r2SCAN run on YMg5Ge in I4/mmm finished: unit cell volume = 623.8 Å³, number of atoms in the cell = 28
r2SCAN+rVV10 run on WMo3Te6Se2 in P-6m2 finished: unit cell volume = 291.8 Å³, number of formula units Z = 1
r2SCAN+rVV10 run on As2SeOBr2 in Pm finished: unit cell volume = 145.9 Å³, number of formula units Z = 1
PBEsol run on ZrCo5 in F-43m finished: unit cell volume (Z = 4) = 291.0 Å³, volume per atom = 12.12 Å³
PET-OMat-S (machine-learned potential) run on LuPtC2 in P4/nmm finished: unit cell volume (8 atoms) = 104.4 Å³, volume per atom = 13.05 Å³
r2SCAN run on ordered Hf0.5Ti0.5NbO3N in P-1 finished: unit cell volume (24 atoms) = 256.6 Å³, volume per atom = 10.69 Å³
SevenNet-l3i5 (machine-learned potential) run on Li2TlNbO4 in I-42m finished: unit cell volume = 240.0 Å³, number of atoms in the cell = 16
r2SCAN run on TaSiC2 in Pmm2 finished: unit cell volume (Z = 1) = 46.34 Å³
rev-vdW-DF2 run on BaBi2O6 in P-31m finished: unit cell volume (9 atoms) = 158.8 Å³
PBEsol run on In6AsP2Sb3 in C2/m finished: unit cell volume (Z = 2) = 580.2 Å³
r2SCAN run on AgAu5Sb6 in C2/m finished: unit cell volume = 559.2 Å³, number of atoms in the cell = 24
r2SCAN run on Ti2CuSb3 in P-4m2 finished: unit cell volume (Z = 1) = 118.5 Å³, volume per atom = 19.75 Å³
MS1 run on Ga4N2PAs in Amm2 finished: unit cell volume = 257.4 Å³, number of formula units Z = 2
SevenNet-l3i5 (machine-learned potential) run on LaYMnRh2 in Pmmn finished: unit cell volume = 213.2 Å³, number of formula units Z = 2, volume per atom = 21.32 Å³
PBEsol run on NiSn in P6/mmm finished: unit cell volume (6 atoms) = 100.9 Å³
r2SCAN run on InZnAs2 in P2/m finished: unit cell volume = 86.66 Å³, number of atoms in the cell = 4
r2SCAN+rVV10 run on Zr6Ti4AgPd in I4/mmm finished: unit cell volume (24 atoms) = 473.5 Å³
r2SCAN run on ordered Mg3Si0.5Sn0.5 in Amm2 finished: unit cell volume (16 atoms) = 339.6 Å³
r2SCAN+U run on Mo2O5 in P-1 finished: unit cell volume (Z = 2) = 216.3 Å³
PBEsol run on CuAl2-type FeGe2 finished: unit cell volume (Z = 4) = 164.6 Å³
r2SCAN run on La3PdAg in P-1 finished: unit cell volume = 290.3 Å³, number of formula units Z = 2, volume per atom = 29.03 Å³
PBEsol run on trigonal BaSi2 finished: unit cell volume = 73.17 Å³, number of formula units Z = 1
HSE06 run on Ru2IrCuAl2 in F222 finished: unit cell volume (Z = 4) = 340.2 Å³
PBE+U run on Mn3Cu2TeO8 in R-3m finished: unit cell volume (hexagonal axes) = 511.6 Å³, number of atoms in the cell = 42